Calculated properties

SnGeS2Se2 (No. 11), two-dimensional crystal, number of layers: 3
functional: r2SCAN+rVV10
cleavage energy: 0.30 J/m2

ZrS3 (No. 11), two-dimensional crystal, number of layers: 2
functional: LDA
cleavage energy: 0.25 J/m2

ZrPtSSe3 (No. 6), two-dimensional crystal, 1 layer thick
functional: HSE06+D3
cleavage energy: 0.29 J/m2

BiSbSe3 (No. 31), two-dimensional crystal, number of layers: 3
functional: r2SCAN+D3(BJ)
cleavage energy: 0.48 J/m2

AsSeCl (No. 186), two-dimensional crystal, number of layers: 3
functional: rVV10
cleavage energy: 0.53 J/m2

Li2TeI6 (R-3), sheet, 1 layer
functional: HSE06+D3
cleavage energy: 0.13 J/m2

SnP2O6F2 (No. 147), two-dimensional crystal, 1 layer thick
functional: HSE06+D3
cleavage energy: 0.16 J/m2

Ti2ZrMoSe8 (No. 12), two-dimensional crystal, number of layers: 2
functional: r2SCAN+rVV10
cleavage energy: 0.37 J/m2

tetragonal antiperovskite Li2HOCl, two-dimensional crystal, 1 layer thick
functional: LDA
cleavage energy: 0.74 J/m2

BiSF (P3m1), sheet, 2 layers
functional: HSE06+D3
cleavage energy: 0.29 J/m2

Pt3PdS8 (No. 166), two-dimensional crystal, number of layers: 2
functional: HSE06+D3
cleavage energy: 0.31 J/m2

Ge3AsP2 (No. 12), two-dimensional crystal, 1 layer thick
functional: MACE-MPA-0+D3(BJ) (machine-learned potential)
cleavage energy: 0.53 J/m2